Computed values

TM gives Lu3MgN [Pm-3m] a unit cell volume (5 atoms) of 105.3 Å³.
PBE+D3(BJ) gives AlB3N4 [Pmm2] a unit cell volume (Z = 1) of 79.32 Å³.
DFT-r2SCAN predicts that V7Ni [Im-3m] has a unit cell volume (16 atoms) of 204.3 Å³.
optB88-vdW gives MgS [P4_2/mnm] a unit cell volume of 189.6 Å³ and a number of atoms in the cell of 8.
rev-vdW-DF2 predicts that Bi2LaO4Br [P4/mmm] has a unit cell volume (8 atoms) of 148.0 Å³.
DFT (LDA) predicts that MoVN2 [P6_3/mmc] has a unit cell volume of 71.93 Å³ and a number of atoms in the cell of 8.
DFT-r2SCAN gives In5P2Sb3 [Imm2] a unit cell volume of 621.8 Å³ and a number of formula units Z of 2.
DFT-r2SCAN predicts that Os3V2 [I4/mmm] has a unit cell volume of 137.9 Å³ and a number of atoms in the cell of 10.